Simulation summary

crystal; space group; theory; cell volume V [Å³]; number of atoms in the cell
monoclinic VNi4Al; C2/m; r²SCAN+rVV10; 133.3; 12